Simulation summary

## MgNi2Ga2 (space group P-3m1)
DFT-r2SCAN results
wavelength (dip in reflectance): 520 nm
reflectance (dip in reflectance): 33 %

## Y₂RhGa₂ (space group C2/m, No. 12)
DFT-r2SCAN results
electrons per atom (filled shells, Ga 4p): 2.3
band centre from the Fermi level (filled shells, Ga 4p): -2.12 eV